With DFT-PBE, we obtain for Zr3SiGe2O12 in P2, No. 3 a unit-cell volume of 360.1 Å³ and a number of formula units Z of 1.
Calculations on MgAl2GeO6 in R-3 with DFT (LDA) yield a conventional cell volume (hexagonal axes) of 296.6 Å³ and a number of formula units Z of 3.
Calculations on PdPt2Se6 in P-31m, No. 162 with r2SCAN+D3(BJ) yield a cell volume V (9 atoms) of 183.0 Å³.
Calculations on ZnAu4Hf in C2/m, No. 12 with DFT (r2SCAN) yield a unit cell volume (12 atoms) of 209.5 Å³ and a volume per atom of 17.46 Å³.
Calculations on AsSeCl in P21/m with MACE-MPA-0+D3(BJ) (machine-learned potential) yield a conventional cell volume (6 atoms) of 152.6 Å³ and a volume per atom of 25.43 Å³.
Calculations on TiCo in P4/mmm with DFT-PBE yield a conventional cell volume (Z = 1) of 26.49 Å³.
Calculations on Tl2MgSrCl6 in R-3, No. 148 with hybrid DFT (HSE06) yield a unit cell volume (hexagonal axes, 30 atoms) of 883.1 Å³.
With vdW-DF2, we obtain for orthorhombic palladium disulfide a unit cell volume of 266.8 Å³ and a number of atoms in the cell of 12.